First-principles data

When Mg2ZnMnO4 (I-42m, no. 121) is calculated with r2SCAN with spin–orbit coupling, the magnetic anisotropy energy density is 0.048 MJ/m³ and the E_MAE is 0.029 meV per magnetic atom.
When SmCdB5O10 (P21/c) is calculated with r²SCAN, the formation energy from the elements is -2.70 eV per atom.
When conduction-band electrons in PbSb2Te4 (R-3m, no. 166) is calculated with r2SCAN with spin–orbit coupling (remark: The undoped crystal's own electrons and holes change the coefficient by 10 μV/K or more up to 10¹⁸ per cm³ at 300 K, up to 10¹⁹ at 600 K and up to 10²⁰ at 900 K, and the second set's often at heavier doping and lower temperature too. Those values, of which some even have their sign reversed, hang on the gap, and on giving electrons and holes the same relaxation time. r2SCAN usually makes a gap too narrow. HSE06 gives these bands a gap of 0.12 eV), the maximum power factor divided by relaxation time at room temperature is 19 ×10¹⁰ W/(m K² s), the maximum power factor divided by relaxation time at 600 K is 55 ×10¹⁰ W/(m K² s) and the maximum power factor divided by relaxation time at 900 K is 84 ×10¹⁰ W/(m K² s).
When Mg2ZrS4 (Cmcm, no. 63) is calculated with r²SCAN, the linear pressure coefficient of E_g is -22.8 meV/GPa, the calculated volume deformation potential of the band gap a_V is 1.80 eV, the calculated dE_g^dir/d ln V is 0.85 eV and the incompressibility K is 79.0 GPa.
When conduction-band electrons in Ba3SrMo4O16 (P1, no. 1) is calculated with r2SCAN with spin–orbit coupling, the maximum power factor divided by relaxation time at room temperature is 5.7 ×10¹⁰ W/(m K² s).
We ran r²SCAN on Mo5Sb4 (I4/m, no. 87) and found that its electron occupation of the 4d subshell per molybdenum atom is 5.5, its band center ε_4d − E_F of occupied Mo states is -2.69 eV, its electron occupation of the 5s subshell per antimony atom is 1.5, its band center ε_5s − E_F of occupied Sb states is -10.27 eV, its electron occupation of the 5p subshell per antimony atom is 3.2 and its band center ε_5p − E_F of occupied Sb states is -4.02 eV.
We ran r2SCAN+U on Cs2NiMnO4 (P2, no. 3) (remark: the magnetic order is undecided) and found that its max. atomic moment is 3.56 μB, its saturation magnetic polarisation J_s is 0.24 T and its energy gain of the FM state over the most stable alternative spin configuration is -95 meV per magnetic atom.
We ran r²SCAN on RuAgZn2 (P4/mmm) and found that its unscreened Drude plasma energy is 4.67 eV, its minimum principal-axis bare plasma energy ħω_p,min is 3.98 eV, its energy of the lowest plasmon mode is 13.15 eV, its total solar absorptance of an opaque surface is 48 %, its T_lum (film thickness 10 nm) is 32 % and its hyperbolic bandwidth is 0.00 eV.
We ran r2SCAN+rVV10 with HSE06 band edges on a missing magnesium atom (VMg) in MgHgCd2Se4 (I-42m, no. 121) (under the most favorable growth conditions for the defect) (remark: further charges may be stable) and found that its E_form (E_F at midgap) is 1.68 eV.
We ran LDA on a nanosheet of AgBSe2 (P-1, no. 2) (thickness 1 layer) and found that its surface ionization potential is 5.84 eV.
When copper cobaltite (CuCo2O4) (I41/amd, no. 141) is calculated with r2SCAN+U, the m_e* is 4.30 m0.
When a (110)-oriented Hf2ZrTaSi2 surface (Fmm2, no. 42) (film thickness 8.9 Å) is calculated with HSE (remark: doubtful: it includes the strain energy of another functional's geometry), the γ_surf is 2.50 J/m2.
We ran r2SCAN+rVV10 with HSE06 band edges on substitutional nitrogen on the oxygen site (NO) in tetragonal bismuth oxychloride (P4/nmm, no. 129) and found that its no. of unpaired electrons for defect charge +2 is 1, its no. of unpaired electrons for defect charge +1 is 0.00 and its no. of unpaired electrons for defect charge -1 is 0.00.
We ran r2SCAN+U on CrTiNbO6 (P42nm, no. 102) and found that its V_zz(Cr) is 0.79 ×10²¹ V/m², its Cr quadrupolar asymmetry parameter η_Q is 0.20, its magnitude of C_Q(Cr) is 2.87 MHz, its maximum chromium nuclear quadrupole resonance (NQR) frequency is 1.45 MHz, its V_zz(Ti) is -1.75 ×10²¹ V/m² and its Ti quadrupolar asymmetry parameter η_Q is 0.48.
When spinel Er2CdS4 is calculated with r²SCAN, the averaged LO-phonon energy E_LO is 36 meV.
We ran r²SCAN on a (110)-oriented NbPd7 surface (C2/m, no. 12) and found that its work function is 4.70 eV.